Computed values

Q: What does DFT (r2SCAN) give for Cd2PbSiP4 (I-42m)?
A: The unit cell volume is 383.8 Å³ and the number of atoms in the cell is 16.

Task: estimate the DFT (r2SCAN) result for Mg2SnSiN4 (I-4).
Answer: unit cell volume 194.9 Å³, number of formula units Z 2 and volume per atom 12.18 Å³